rock-salt ErSb (Fm-3m); SevenNet-l3i5 (machine-learned potential); conventional cell volume (Z = 4): 233.4 Å³